Simulation summary

## BiPu4Sb3 (Pm-3m, No. 221)
BEEF-vdW results
unit cell volume (8 atoms): 259.8 Å³

## hexagonal close-packed rhenium
r2SCAN results
unit cell volume (2 atoms): 29.40 Å³

## ordered Ge0.75Si0.25 (R3m, No. 160)
PBEsol results
unit cell volume (hexagonal axes): 266.2 Å³
number of atoms in the cell: 12

## L12 scandium trialuminide (Pm-3m, No. 221)
r2SCAN results
unit cell volume: 68.24 Å³
number of formula units Z: 1